Computed values

formula, space group, method, resistivity times mean free path along worst axis [×10⁻¹⁶ Ω m²]
La2ScIr4As3, P-4m2, r²SCAN, 38.6